{"compound": "face-centered cubic Au (110)/cubic ZnSe (110) stack", "method": "r2SCAN+rVV10 with HSE06 band edges", "remark": "this method failed a lab check: a barrier's change between two metals on one substrate", "φBn [eV]": 1.17, "φBp [eV]": 1.17, "measured": "Au on ZnSe: Schottky barrier for electrons = 1.4 eV (298 K, n-type, Al-doped, approximate, photocurrent threshold), Schottky barrier for holes = 1.34 eV (interface Fermi level above valence band maximum)"}
{"compound": "MgCo2F6", "space_group": "R3", "method": "r2SCAN+U shifted to the HSE06 gap", "n∞": 1.47, "high-frequency dielectric constant": 2.15, "index of refraction n for 589 nm light": 1.47, "birefringence in the long-wavelength limit": 0.003, "refractive-index anisotropy at 589 nm": 0.003, "Abbe value": 76}